Computed values

Within phonons alone in PBEsol, at 300 K, Au1 C1 Hf2 in P6₃/mmc is found to have a mean free path of electrons at 300 K of 3.3 nm.
MgPtBi in F-43m was studied in phonons alone in PBEsol, at 300 K, where its mean free path of electrons at 300 K equals 11.9 nm.